DFT results

## Ba2 Lu1 O6 P1 (space group Fm-3m, #225)
DFT-HSE06 results
conventional cell volume: 501.5 Å³
number of formula units Z: 4
volume per atom: 12.54 Å³

## Ti2Cu3 (space group I4/mmm)
PET-OMat-S (machine-learned potential) results
volume of the conventional unit cell (Z = 2): 139.2 Å³